Simulation summary

[r2SCAN] SrSO4 (strontium sulfate) (I-42m): heat of formation = -2.40 eV/atom; vs measured: SrSO4 (Pnma): formation enthalpy = -1453.1 kJ/mol (298 K)
[optB88-vdW] Pt5Cu (P-62m): heat of formation = 0.01 eV/atom